First-principles data

At the r2SCAN meta-GGA level, Cd2Zn4S2TeSe3 [C2] shows a unit cell volume (24 atoms) of 528.5 Å³.

At the SevenNet-0 (machine-learned potential) level, GeZn3O4 [P3m1] shows a unit cell volume (8 atoms) of 106.5 Å³ and a volume per atom of 13.31 Å³.

At the GGA-PBE level, NaLaHf2O6 [I-42m] shows a unit cell volume (20 atoms) of 272.2 Å³ and a volume per atom of 13.61 Å³.

According to GGA-PBEsol, HfRuN [P4/nmm] has a unit cell volume of 74.03 Å³, a number of formula units Z of 2 and a volume per atom of 12.34 Å³.

According to GGA-PBE, Ba3Pb5 [Cmcm] has a unit cell volume (Z = 4) of 1215 Å³ and a volume per atom of 37.97 Å³.

According to HSE06 hybrid DFT, Zn2PN3 [Cmc21] has a unit cell volume of 251.7 Å³ and a number of formula units Z of 4.

According to MEAM (force field), face-centered cubic Li has a unit cell volume of 85.02 Å³ and a number of atoms in the cell of 4.

At the r2SCAN meta-GGA level, La2PdCu [Amm2] shows a unit cell volume (Z = 2) of 204.0 Å³.